LiAc3Mn2O9 (No. 164) / r²SCAN+U / lithium electric field gradient (V_zz): 0.028 ×10²¹ V/m² / EFG asymmetry parameter η at the Li site: 0.00 / magnitude of e²qQ/h at the Li site: 0.027 MHz / highest NQR transition frequency for Li: 0.013 MHz / manganese electric field gradient (V_zz): -0.35 ×10²¹ V/m² / EFG asymmetry parameter η at the Mn site: 0.00
CaY2SnO6 (R3), +4.5% biaxial strain in the (10-10) plane / HSE06 hybrid DFT / lowest zone-center optical phonon frequency (negative if imaginary): 129.5 cm-1
CaSn2O5 (No. 2), hole carriers / HSE06 + SOC / Seebeck coefficient α for a doping density of 1e+18/cm³ at 300 K: 745 μV/K / Seebeck coefficient α for a doping density of 1e+19/cm³ at 300 K: 547 μV/K / Seebeck coefficient α for a doping density of 1e+20/cm³ at 300 K: 351 μV/K / Seebeck coefficient α for a doping density of 1e+21/cm³ at 300 K: 165 μV/K
6H-BaRuO3, Sr-for-Ba substitution (Sr_{Ba}) (site 1 of 2), 1 out of 6 / HSE06 hybrid DFT / density of states within about 0.4 eV of the Fermi energy: 0.343 states/eV per atom
Pb2CdS3 (No. 44) / HISS / computed smallest direct gap: 1.936 eV
Sc3Ru2Au (No. 123) / GGA-PBEsol (remark: without LO-TO splitting) / highest optical phonon frequency at Γ: 316 cm-1
TcBr4 (P2/c) / r²SCAN+rVV10 / energy above the hull (EAH): 0.0 meV per atom / crystal binding energy relative to isolated atoms: 3.08 eV per atom / density ρ: 4.82 g/cc
Mg2SiTe4 (No. 62) / r²SCAN+rVV10 / energy above the hull (EAH): 10 meV per atom / crystal binding energy relative to isolated atoms: 3.26 eV per atom / density ρ: 4.69 g/cc / spin-orbit-corrected formation energy per atom: -0.612 eV per atom
IrRh2P3I5Cl (Cm) / HSE06+D3(BJ) / ΔE_f: -0.64 eV per atom
ZrCl3 (No. 12) / r²SCAN+rVV10 / one-dimensional rms displacement of Zr atoms at 0 K: 0.042 Å / one-dimensional rms displacement of Cl atoms at 0 K: 0.060 Å
cubic antiperovskite La3AlN / r2SCAN meta-GGA / ΔE_f: -0.88 eV per atom
Mo6Fe3RhN2 (No. 4) / r2SCAN meta-GGA / ΔE_f: -0.19 eV per atom
Zr6PtAs2 (No. 189) / r2SCAN meta-GGA / ε_2 at 0.5 eV excluding the intraband (Drude) term: 67 / ε_2 at 0.75 eV excluding the intraband (Drude) term: 41 / ε_2 at 1 eV excluding the intraband (Drude) term: 32 / ε_2 at 1.25 eV excluding the intraband (Drude) term: 33 / ε_2 at 1.5 eV excluding the intraband (Drude) term: 35 / ε_2 at 2 eV excluding the intraband (Drude) term: 21
CuFeS2 (I-42d) / r2SCAN meta-GGA / ab-plane effective electron mass: 1.8 m₀ / electron effective mass along [001]: 1.4 m₀
RuPt2 (No. 12) / BEEF-vdW / density of states within about 0.4 eV of the Fermi energy: 1.455 states/eV per atom
C6H8O4Zn (P2/c) / HSE06 hybrid DFT / computed VBM–CBM gap: 6.87 eV